According to DFT-r2SCAN, Y8Cu (P-62m) has a ⟨V_Bader⟩(Y) of 30.1 Å3 and a ⟨V_Bader⟩(Cu) of 34.0 Å3. According to G0W0 with the Bethe-Salpeter equation (from r2SCAN), LiBa2Al(BF4)2F6 (R3) has a theoretical optical gap E_opt from G_0W_0 plus the Bethe-Salpeter equation of 10.95 eV, a lowest G₀W₀-BSE excitation energy at Q = 0 of 11.01 eV and a theoretical exciton binding energy included in the optical gap of 1.74 eV. According to DFT-r2SCAN, the (11-20) facet of Sr4HfO6 (R-3c) (outermost layer 2 Sr, subsurface 2 O, from the bulk band edges) has a surface IP of 4.11 eV. According to optB88-vdW, Ba3LiZn2Cd3Ga6 (C2) has an electronic density of states near the Fermi level (within about 0.4 eV) of 0.497 states/eV per atom. According to DFT-PBEsol, Ir3Ni (P4/mmm) has an electronic density of states near the Fermi level (within about 0.2 eV) of 1.144 states/eV per atom and a ⟨v_F⟩ of 4.018 10⁵ m/s. At the DFT-r2SCAN level, CaZnSbH (R3m) shows a lattice constant a of 4.326 Å and a c-axis length of 15.79 Å. At the r2SCAN+rVV10 level, SmAuBi2 (P4/nmm) shows a plasma energy of 4.79 eV, a √⟨v_F²⟩ of 8.55 ×10⁵ m/s, an interconnect figure of merit ρλ of 20.6 ×10⁻¹⁶ Ω m², a lowest plasma frequency ω_p of 3.51 eV, a highest plasma frequency ω_p in any direction of 5.32 eV and a resistivity–mean free path product along the best axis of 17.8 ×10⁻¹⁶ Ω m². At the r2SCAN+rVV10 level, a cubic FeNi3(110)/monoclinic NbTe2(20-1) stack shows a work of separation (WoS) of 1.75 J m-2, a shortest film–substrate distance of 2.37 Å and a CPD of -0.68 eV. According to r2SCAN with HSE06 band edges, Sc-site Er in Sc2S3 (C2/m) (2d site at (0, 0.5, 0.5), at the chemical potential limit giving the lowest defect formation energy) has a formation energy in the 0 charge state with the Fermi level at the valence band maximum of 0.03 eV. At the r2SCAN+rVV10 level, Ba8Te4Se3S (R-3m) (temperature: 600 K) shows a lattice thermal conductivity along the a axis of 1.7 W/(m·K), a κ_lat (b axis) of 1.7 W/(m·K) and a κ_L,c of 2.1 W/(m·K). According to DFT-r2SCAN, Pt4Si (P4/mmm) has a heat of formation of -0.47 eV atom⁻¹. At the DFT-r2SCAN level, V5Ru (Cmmm) shows a heat of formation of -0.24 eV atom⁻¹. At the HSE06 + spin-orbit coupling level, ZrCoP (Pnma) shows a Seebeck coefficient α at 300 K without doping of -19 uV/K, a Seebeck coefficient α at 600 K without doping of -25 uV/K and a Seebeck coefficient α at 900 K without doping of -29 uV/K. According to G0W0 from r2SCAN, CsBaSr2 (Fm-3m) (start: r²SCAN) has a τ_e at 2 eV (G₀W₀) of 2.1 fs, an electron IMFP at 2 eV (G0W0) of 0.7 nm, a G0W0 quasiparticle lifetime of holes 2 eV below the Fermi level of 1.0 fs, a hole IMFP at 2 eV (G0W0) of 0.5 nm and an electron IMFP at 5 eV (G0W0) of 0.2 nm. According to DFT-HSE06, ScAgSe2 (P2_12_12_1) has a theoretical band gap E_g of 1.73 eV. According to DFT-HSE06, the (1 1 2) facet of scheelite-type YVO4 (I4_1/a) (outermost layer O, subsurface O, from the bulk band edges) has a surface EA of 3.95 eV. According to r2SCAN+rVV10 with HSE06 band edges, a rhombohedral MoS2(0001)/tetragonal PtS(112) stack has a hole barrier from MoS2 into PtS of -0.16 eV and an electron barrier from PtS into MoS2 of -0.32 eV. According to DD-RSH-CAM, OsO2F4 (P6_1) has a theoretical band gap E_g of 6.07 eV. According to DFT-r2SCAN, the (110) surface of EuAl2 (Fd-3m) (ending in half a plane of Al over EuAl) has an atom-projected moment m of the Eu atoms closest to the surface of 6.90 Bohr magnetons. At the DFT-r2SCAN level, Mg14GaSb (P-6m2) shows an occupation n_4s per Ga atom of 1.8, a centroid of the occupied Ga 4s PDOS (E_F = 0) of -6.02 eV, an occupation n_4p per Ga atom of 3.5, a centroid of the occupied Ga 4p PDOS (E_F = 0) of -2.62 eV, an occupation n_5s per Sb atom of 1.9 and a centroid of the occupied Sb 5s PDOS (E_F = 0) of -9.78 eV. At the r2SCAN+rVV10 level, C6H7ClO3 (Pnma) shows a shortest H–O distance of 0.99 Å, a shortest C–H distance of 1.08 Å, a shortest C–O distance of 1.31 Å and a shortest H–Cl distance of 1.88 Å. According to DFT-HSE06, the random-alloy phase of Hf0.371Zr0.629S2 (P-3m1) has a theoretical E_g^SOC of 1.72 eV, a smallest vertical energy gap at the Brillouin-zone points calculated of 2.59 eV and a theoretical band gap bowing parameter of 0.10 eV. According to r2SCAN+rVV10, a hexagonal Mn5Ge3(10-10)/δ-Ni2Si(001) stack has a work of separation (WoS) of 3.05 J m-2, a shortest film–substrate distance of 2.33 Å and a CPD of 0.0988 eV. At the DFT-r2SCAN level, Ta4Nb3V (P4/mmm) shows an electronic density of states near the Fermi level (within about 0.4 eV) of 1.377 states/eV per atom. At the DFT-r2SCAN level, Ca2ZnRhO6 (C2/m) shows a K_0 of 149 GPa. At the PET-OMat-S (machine-learned potential) level, Sc6MnAs2 (P-62m) shows a min. optical phonon freq. at Γ (imag. as negative) of 116.3 cm⁻¹. According to DFT-r2SCAN, Ba2ScTaS6 (P2_1/c) (remark: without LO-TO splitting) has a maximum zone-center phonon frequency (no LO-TO splitting) of 433 cm⁻¹. According to r2SCAN+rVV10, PrYbSe3 (Cmcm) has an interband part of Im ε(ω) at a photon energy of 0.5 eV of 22, an interband part of Im ε(ω) at a photon energy of 0.75 eV of 8.1, an interband part of Im ε(ω) at a photon energy of 1 eV of 3.0, an interband part of Im ε(ω) at a photon energy of 1.25 eV of 3.4, an interband part of Im ε(ω) at a photon energy of 1.5 eV of 2.0 and an interband part of Im ε(ω) at a photon energy of 2 eV of 1.8. According to DFT-HSE06, BaCu2As2 (P4/mmm) (constrained to the BaPd2As2 lattice) has a theoretical band gap E_g of 0.00 eV. According to r2SCAN + spin-orbit coupling, electrons in BaCuSF (P4/nmm) has a Seebeck coefficient S at T = 900 K and doping concentration 1e+18 cm⁻³ of -567 uV/K, a Seebeck coefficient S at T = 900 K and doping concentration 1e+19 cm⁻³ of -370 uV/K and a Seebeck coefficient S at T = 900 K and doping concentration 1e+20 cm⁻³ of -183 uV/K. According to r2SCAN + spin-orbit coupling, CsAsP2O8 (R-3) has a r2SCAN+SOC band gap of 4.23 eV. According to DFT-r2SCAN, ZrTi3Rh6 (P2_1/m) has an electronic density of states at the Fermi level N(E_F) of 0.55 per eV per atom.